## I-gold(I) bromide [I41/amd]
r2SCAN+rVV10 results
band gap pressure coefficient: -254 meV/GPa
theoretical band gap volume deformation potential: 5.22 eV
theoretical direct-gap volume deformation potential aV: 5.22 eV
K: 20.5 GPa

## rubidium gold telluride (RbAuTe) [Pmma]
r2SCAN+rVV10 results
band gap pressure coefficient: -94.5 meV/GPa
theoretical band gap volume deformation potential: 1.75 eV
theoretical direct-gap volume deformation potential aV: 1.75 eV
K: 18.6 GPa

## Mn2Si(P2O7)2 [C2/c]
r2SCAN+U results
band gap pressure coefficient: -21.0 meV/GPa
theoretical band gap volume deformation potential: 1.21 eV
theoretical direct-gap volume deformation potential aV: 1.63 eV
logarithmic volume derivative of the magnetic moment: 0.01
K: 57.6 GPa

## MnGeBr4 [C2/m]
r2SCAN+U+rVV10 results
band gap pressure coefficient: -53.8 meV/GPa
theoretical band gap volume deformation potential: 1.03 eV
theoretical direct-gap volume deformation potential aV: 0.93 eV
logarithmic volume derivative of the magnetic moment: 0.01
K: 19.1 GPa

## CaV4O10 [Pmm2]
r2SCAN+U results
band gap pressure coefficient: -27.4 meV/GPa
theoretical band gap volume deformation potential: 1.14 eV
theoretical direct-gap volume deformation potential aV: 1.00 eV
logarithmic volume derivative of the magnetic moment: 0.22
K: 41.7 GPa

## dysprosium phosphide (DyP5) [P21/m]
DFT (r2SCAN) results
remark: 4f levels left out
band gap pressure coefficient: -21.1 meV/GPa
theoretical band gap volume deformation potential: 1.45 eV
theoretical direct-gap volume deformation potential aV: 0.82 eV
K: 68.5 GPa

## barium zinc cobalt fluoride (BaZnCoF6) [C2/c]
r2SCAN+U results
band gap pressure coefficient: -9.5 meV/GPa
theoretical band gap volume deformation potential: 0.62 eV
theoretical direct-gap volume deformation potential aV: 0.52 eV
logarithmic volume derivative of the magnetic moment: -0.01
K: 65.4 GPa

## NaAuS4O14 [P21/c]
DFT (r2SCAN) results
band gap pressure coefficient: -25.6 meV/GPa
theoretical band gap volume deformation potential: 0.40 eV
theoretical direct-gap volume deformation potential aV: 0.40 eV
K: 15.6 GPa

## C7H3NO4Zn [Pna21]
r2SCAN+rVV10 results
band gap pressure coefficient: -169 meV/GPa
theoretical band gap volume deformation potential: 3.92 eV
K: 23.2 GPa

## barium zirconium selenide (Ba3Zr2Se7) [I4/mmm]
r2SCAN+rVV10 results
band gap pressure coefficient: -31.1 meV/GPa
theoretical band gap volume deformation potential: 1.76 eV
theoretical direct-gap volume deformation potential aV: 2.21 eV
K: 56.5 GPa

## Ba8Sb4OF2 [I4/mmm]
r2SCAN+rVV10 results
band gap pressure coefficient: -39.9 meV/GPa
theoretical band gap volume deformation potential: 1.60 eV
theoretical direct-gap volume deformation potential aV: 1.60 eV
K: 40.1 GPa

## Ba2Cu(AsO4)2 [P-1]
DFT (r2SCAN) results
band gap pressure coefficient: 4.2 meV/GPa
theoretical band gap volume deformation potential: -0.23 eV
theoretical direct-gap volume deformation potential aV: -0.26 eV
logarithmic volume derivative of the magnetic moment: 0.02
K: 54.0 GPa

## C16H12CdCl2N4O2 [C2/c]
r2SCAN+rVV10 results
band gap pressure coefficient: -87.0 meV/GPa
theoretical band gap volume deformation potential: 1.18 eV
theoretical direct-gap volume deformation potential aV: 1.55 eV
K: 13.5 GPa

## MgTeO4 [Pnc2]
DFT (r2SCAN) results
band gap pressure coefficient: 38.9 meV/GPa
theoretical band gap volume deformation potential: -5.75 eV
theoretical direct-gap volume deformation potential aV: -5.75 eV
K: 148 GPa

## NdGeBO5 [P21/c]
DFT (r2SCAN) results
remark: 4f levels left out
band gap pressure coefficient: 55.5 meV/GPa
theoretical band gap volume deformation potential: -7.63 eV
theoretical direct-gap volume deformation potential aV: -7.92 eV
K: 137 GPa

## SrCuScTe2Se [Cmcm]
r2SCAN+rVV10 results
band gap pressure coefficient: -41.8 meV/GPa
theoretical band gap volume deformation potential: 2.22 eV
theoretical direct-gap volume deformation potential aV: 1.48 eV
K: 53.0 GPa

## Mn7FeO10Cl3 [Fm-3m]
r2SCAN+U results
band gap pressure coefficient: 19.5 meV/GPa
theoretical band gap volume deformation potential: -2.64 eV
theoretical direct-gap volume deformation potential aV: -2.72 eV
logarithmic volume derivative of the magnetic moment: 0.23
K: 136 GPa

## lanthanum beryllium indium sulfide (La3BeInS7) [P63]
DFT (r2SCAN) results
band gap pressure coefficient: -28.7 meV/GPa
theoretical band gap volume deformation potential: 1.54 eV
theoretical direct-gap volume deformation potential aV: 2.06 eV
K: 53.8 GPa

## C14H14CoN2O8 [P-1]
r2SCAN+rVV10 results
band gap pressure coefficient: -10.7 meV/GPa
theoretical band gap volume deformation potential: 0.20 eV
theoretical direct-gap volume deformation potential aV: 0.20 eV
logarithmic volume derivative of the magnetic moment: -0.02
K: 18.6 GPa

## sodium tetrafluorobromate [I4/mcm]
DFT (r2SCAN) results
band gap pressure coefficient: 6.6 meV/GPa
theoretical band gap volume deformation potential: -0.22 eV
theoretical direct-gap volume deformation potential aV: -0.22 eV
K: 33.7 GPa

## TlZnP3O9 [Pbcm]
DFT (r2SCAN) results
band gap pressure coefficient: -55.6 meV/GPa
theoretical band gap volume deformation potential: 2.02 eV
K: 36.4 GPa

## strontium gallium tantalum oxide (Sr4GaTaO8) [Cmmm]
DFT (r2SCAN) results
band gap pressure coefficient: 4.2 meV/GPa
theoretical band gap volume deformation potential: -0.56 eV
theoretical direct-gap volume deformation potential aV: -1.69 eV
K: 133 GPa

## AgPd(BF4)2 [C2/m]
DFT (r2SCAN) results
band gap pressure coefficient: 10.8 meV/GPa
theoretical band gap volume deformation potential: -0.35 eV
theoretical direct-gap volume deformation potential aV: -0.28 eV
logarithmic volume derivative of the magnetic moment: -0.08
K: 32.9 GPa

## C7H6CuMo2N4O7 [P-1]
r2SCAN+rVV10 results
band gap pressure coefficient: -36.8 meV/GPa
theoretical band gap volume deformation potential: 1.25 eV
theoretical direct-gap volume deformation potential aV: 1.34 eV
K: 34.0 GPa

## gallium(III) telluride [P21/c]
r2SCAN+rVV10 results
band gap pressure coefficient: -136 meV/GPa
theoretical band gap volume deformation potential: 2.44 eV
theoretical direct-gap volume deformation potential aV: 2.02 eV
K: 18.0 GPa

## KGaCl4 [Pnna]
r2SCAN+rVV10 results
band gap pressure coefficient: 32.3 meV/GPa
theoretical band gap volume deformation potential: -0.45 eV
theoretical direct-gap volume deformation potential aV: -0.45 eV
K: 14.0 GPa

## Ba3In2O5F2 [I4/mmm]
DFT (r2SCAN) results
band gap pressure coefficient: 59.1 meV/GPa
theoretical band gap volume deformation potential: -5.69 eV
theoretical direct-gap volume deformation potential aV: -8.13 eV
K: 96.2 GPa

## HoMoO4F [P21/c]
DFT (r2SCAN) results
remark: 4f levels left out
band gap pressure coefficient: 5.0 meV/GPa
theoretical band gap volume deformation potential: -0.48 eV
theoretical direct-gap volume deformation potential aV: -0.44 eV
K: 95.7 GPa

## CsI [Fm-3m]
r2SCAN+rVV10 results
band gap pressure coefficient: 206 meV/GPa
theoretical band gap volume deformation potential: -2.30 eV
theoretical direct-gap volume deformation potential aV: -2.30 eV
K: 11.2 GPa
experiment: CsI (CsCl structure, Pm-3m): pressure slope of the gap 180 meV/GPa (from exciton energy shift); CsI (cesium chloride, Pm-3m): bulk modulus 12.9 GPa (single crystal, from stiffness constants)

## bismuth tin sulfide (Bi2Sn2S5) [P-3m1]
r2SCAN+rVV10 results
band gap pressure coefficient: -76.7 meV/GPa
theoretical band gap volume deformation potential: 2.96 eV
theoretical direct-gap volume deformation potential aV: 2.56 eV
K: 38.6 GPa

## MgAu2(SO4)4 [Fdd2]
DFT (r2SCAN) results
band gap pressure coefficient: 13.7 meV/GPa
theoretical band gap volume deformation potential: -0.54 eV
theoretical direct-gap volume deformation potential aV: -0.54 eV
K: 39.5 GPa

## lithium niobium oxide (Li7NbO6) [R3]
DFT (r2SCAN) results
band gap pressure coefficient: 13.6 meV/GPa
theoretical band gap volume deformation potential: -1.39 eV
theoretical direct-gap volume deformation potential aV: -2.23 eV
K: 102 GPa